C₄H₁₈B₁₂ (C2/c); r2SCAN+rVV10; unit-cell volume (Z = 4): 1142 Å³; volume per atom: 8.400 Å³